Computed values

Q: What does r²SCAN give for Mn2NiPdCu4 (P4/mmm)?
A: The volume is 12.5 A^3/atom.

Q: What does r²SCAN+rVV10 give for CdI2-type titanium dichloride (P-3m1)?
A: The volume is 21.7 A^3/atom.

Task: estimate the r²SCAN+rVV10 result for Fe2Ga2S5 (P-3m1).
Answer: volume 18.9 A^3/atom

Task: estimate the GGA-PBEsol result for Ba2InPO6 (Fm-3m) (biaxially strained by +0.75% in the (001) plane).
Answer: volume 12.3 A^3/atom